Computed values

## Sr2Mg3Rh2 (C2/m, no. 12)
DFT (r2SCAN) results
elastic constant C46: 0.4 GPa

## Ba2MgPt (P3m1, no. 156)
r2SCAN+rVV10 results
formation energy per atom: -0.45 eV per atom

## MnFe4Co2Pd (P42/mmc, no. 131)
DFT (r2SCAN) results
mean atomic volume: 12.4 Å³ per atom

## (100) BaGa2Ge2 surface (I4/mmm, no. 139), 4.5 Å film
DFT (PBEsol) results
density of states within about 0.2 eV of the Fermi energy: 0.247 states/eV per atom

## MoSiP3O11 (R-3c, no. 167)
r2SCAN+U results
shortest P–O distance: 1.49 Å
shortest Si–O distance: 1.59 Å
shortest Mo–O distance: 2.11 Å

## Ba5Ga2Ge7 (C2/m, no. 12)
DFT (r2SCAN) results
average volume of barium atoms by Bader partitioning: 29.2 Å^3
average volume of gallium atoms by Bader partitioning: 22.7 Å^3
average volume of germanium atoms by Bader partitioning: 30.4 Å^3

## SrIr3Ge7 (R-3c, no. 167)
DFT (r2SCAN) results
color coordinate L*: 75
CIE a*: 0.00
CIELAB yellow-blue coordinate b*: 0.00
C*ab: 0.00

## Ba2CaScTi2O9 (P-3m1, no. 164)
rMS-RPBEl results
density of states within about 0.4 eV of the Fermi energy: 0.480 states/eV per atom

## Ca2TiSnSi2O10 (P-1, no. 2), P atom occupying a Si lattice site (P_Si), in the growth that favours it most
r2SCAN with HSE06 band edges results
remark: further charges may be stable
formation energy (charge +1, Fermi level at VBM): -3.01 eV
formation energy (charge 0, Fermi level at VBM): 0.82 eV

## Pd3ZnIn2 (P4/mmm, no. 123)
DFT (r2SCAN) results
zinc electric field gradient (Vzz): 0.76 ×10²¹ V/m²
ηQ(Zn): 0.00
absolute value of eQV_zz/h at the zinc nucleus: 2.24 MHz
highest nuclear quadrupole resonance frequency of zinc: 0.672 MHz
indium electric field gradient (Vzz): -1.05 ×10²¹ V/m²
ηQ(In): 0.00

## Fe5Sn (Cmmm, no. 65)
DFT (r2SCAN) results
ε2 at 0.5 eV excluding the intraband (Drude) term: 48
ε2 at 0.75 eV excluding the intraband (Drude) term: 30
ε2 at 1 eV excluding the intraband (Drude) term: 23
ε2 at 1.25 eV excluding the intraband (Drude) term: 22
ε2 at 1.5 eV excluding the intraband (Drude) term: 21
ε2 at 2 eV excluding the intraband (Drude) term: 17

## Au2CrO2 (P-3m1, no. 164), -0.5% biaxial strain in the (0001) plane
DFT (LDA) results
remark: doubtful
density of states within about 0.2 eV of the Fermi energy: 0.513 states/eV per atom

## Al7BN8 (Cm, no. 8), antisite B on the Al sublattice (B_Al), site 2a at 0.52 0 0.0
r2SCAN with HSE06 band edges results
remark: further charges may be stable
PL FWHM (300 K, electron capture, initial charge +1): 0.74 eV

## RbCaF3 (Pm-3m, no. 221)
HSE06+D3 results
elastic modulus C33: 123 GPa
elastic modulus C44: 21.1 GPa
elastic modulus C66: 21.1 GPa

## BiCmI6 (C2)
r2SCAN+rVV10 results
electron effective mass along a direction 4° from [100]: 18 m_e
me* along b: 21 m_e

## beta-NiC2O4
r2SCAN+U results
per-atom electron population of the occupied Ni(3d) states: 8.2
occupied Ni 3d band center relative to the valence band maximum: -2.42 eV
per-atom electron population of the occupied C(2p) states: 1.8
occupied C 2p band center relative to the valence band maximum: -6.67 eV
per-atom electron population of the occupied O(2p) states: 4.7
occupied O 2p band center relative to the valence band maximum: -3.77 eV